Calculated properties

Task: estimate the DFT-r2SCAN result for ordered GaSb$_{0.5}$P$_{0.5}$ (No. 122) (remark: signs depend on the cell's orientation).
Answer: electronic EO coefficient r$_{41}$^el 2.82 pm/V and electronic EO coefficient r$_{63}$^el 2.81 pm/V

Task: estimate the DFT-r2SCAN result for Hf$_{2}$ZrNi$_{4}$Sb$_{4}$ (No. 121) (remark: signs depend on the cell's orientation).
Answer: electronic EO coefficient r$_{41}$^el 1.59 pm/V and electronic EO coefficient r$_{63}$^el 1.55 pm/V

Task: estimate the r2SCAN and r2SCAN+rVV10 result for YInTeS (No. 160) (remark: signs depend on the cell's orientation).
Answer: electronic EO coefficient r$_{22}$^el -1.27 pm/V, electronic EO coefficient r$_{33}$^el -1.53 pm/V, electronic EO coefficient r$_{13}$^el 0.63 pm/V and electronic EO coefficient r$_{51}$^el 0.55 pm/V

Task: estimate the DFT-r2SCAN result for Mg$_{3}$Ga$_{2}$S$_{6}$ (No. 146) (remark: signs depend on the cell's orientation).
Answer: electronic EO coefficient r$_{11}$^el -1.81 pm/V, electronic EO coefficient r$_{13}$^el 0.54 pm/V, electronic EO coefficient r$_{51}$^el 0.55 pm/V, electronic EO coefficient r$_{33}$^el -0.68 pm/V, electronic EO coefficient r$_{41}$^el 0.00 pm/V and electronic EO coefficient r$_{22}$^el 0.01 pm/V